Calculated properties

Crystal; Symmetry; Functional; Remark; Energy of mixing from RaPdO3 and SrPdO3 in the P63mc structure [meV/atom]
trigonal RaSrPd₂O₆; P3m1, #156; r2SCAN+D3(BJ); doubtful: the cell and its end members may not have kept one structure; 18.78